DFT results

DFT (r2SCAN) run on Ti3ZnN (Pm-3m) finished: states at the Fermi level per eV per atom of its element (Ti 3d) = 0.97, states at the Fermi level per eV per atom of its element (Zn 3d) = 0.016, states at the Fermi level per eV per atom of its element (N 2p) = 0.026
r²SCAN+U+rVV10 run on CsV3Br12 (R3c) finished: states at the Fermi level per eV per atom of its element (V 3d) = 2.31, states at the Fermi level per eV per atom of its element (Br 4p) = 0.34
DFT (r2SCAN) run on ScRuGa3 (Pm-3m) finished: states at the Fermi level per eV per atom of its element (Sc 3d) = 0.29, states at the Fermi level per eV per atom of its element (Ru 4d) = 0.44, states at the Fermi level per eV per atom of its element (Ga 4s) = 0.026, states at the Fermi level per eV per atom of its element (Ga 4p) = 0.15
r²SCAN+U run on Ca3Cu2V3O12 (I4_1/acd) finished: states at the Fermi level per eV per atom of its element (Ca 3d) = 0.007, states at the Fermi level per eV per atom of its element (Cu 3d) = 1.53, states at the Fermi level per eV per atom of its element (V 3d) = 0.19, states at the Fermi level per eV per atom of its element (O 2p) = 0.058
DFT (r2SCAN) run on HfMoIr6 (P4/mmm) finished: states at the Fermi level per eV per atom of its element (Hf 5d) = 0.12, states at the Fermi level per eV per atom of its element (Mo 4d) = 0.28, states at the Fermi level per eV per atom of its element (Ir 5d) = 0.33
DFT (r2SCAN) run on YPtZn (Pnma) finished: states at the Fermi level per eV per atom of its element (Y 4d) = 0.73, states at the Fermi level per eV per atom of its element (Pt 5d) = 0.15, states at the Fermi level per eV per atom of its element (Zn 3d) = 0.008
DFT (r2SCAN) run on Ir2Ga (P2/m) finished: states at the Fermi level per eV per atom of its element (Ir 5d) = 0.55, states at the Fermi level per eV per atom of its element (Ga 4s) = 0.037, states at the Fermi level per eV per atom of its element (Ga 4p) = 0.11
DFT (r2SCAN) run on CaMgPdAg (F-43m) finished: states at the Fermi level per eV per atom of its element (Ca 3d) = 0.41, states at the Fermi level per eV per atom of its element (Pd 4d) = 0.14, states at the Fermi level per eV per atom of its element (Ag 4d) = 0.029
r²SCAN+rVV10 run on Au4InBi2Sb (I4/mmm) finished: states at the Fermi level per eV per atom of its element (Au 5d) = 0.12, states at the Fermi level per eV per atom of its element (In 5s) = 0.17, states at the Fermi level per eV per atom of its element (In 5p) = 0.36, states at the Fermi level per eV per atom of its element (Bi 6s) = 0.029, states at the Fermi level per eV per atom of its element (Bi 6p) = 0.74, states at the Fermi level per eV per atom of its element (Sb 5s) = 0.059
DFT (r2SCAN) run on Y6P5F (C2/m) finished: states at the Fermi level per eV per atom of its element (Y 4d) = 0.45, states at the Fermi level per eV per atom of its element (P 3p) = 0.063, states at the Fermi level per eV per atom of its element (F 2p) = 0.033
DFT (r2SCAN) run on BaYPt10 (Pmmm) finished: states at the Fermi level per eV per atom of its element (Ba 5d) = 0.14, states at the Fermi level per eV per atom of its element (Y 4d) = 0.20, states at the Fermi level per eV per atom of its element (Pt 5d) = 0.64
DFT (r2SCAN) run on Mg3Ag4Zn (I4/mmm) finished: states at the Fermi level per eV per atom of its element (Ag 4d) = 0.029, states at the Fermi level per eV per atom of its element (Zn 3d) = 0.004
DFT (r2SCAN) run on YPdAu (I4mm) finished: states at the Fermi level per eV per atom of its element (Y 4d) = 0.77, states at the Fermi level per eV per atom of its element (Pd 4d) = 0.11, states at the Fermi level per eV per atom of its element (Au 5d) = 0.032
r²SCAN+rVV10 run on Ba4AuSb2 (R-3m) finished: states at the Fermi level per eV per atom of its element (Ba 5d) = 0.80, states at the Fermi level per eV per atom of its element (Au 5d) = 0.016, states at the Fermi level per eV per atom of its element (Sb 5s) = 0.069, states at the Fermi level per eV per atom of its element (Sb 5p) = 0.073
DFT (r2SCAN) run on Sr2LaAg6 (P6/mmm) finished: states at the Fermi level per eV per atom of its element (Sr 4d) = 0.51, states at the Fermi level per eV per atom of its element (La 5d) = 1.23, states at the Fermi level per eV per atom of its element (La 4f) = 0.14, states at the Fermi level per eV per atom of its element (Ag 4d) = 0.028
DFT (r2SCAN) run on NiPS (P2_1/c) finished: states at the Fermi level per eV per atom of its element (Ni 3d) = 0.62, states at the Fermi level per eV per atom of its element (P 3p) = 0.31, states at the Fermi level per eV per atom of its element (S 3p) = 0.18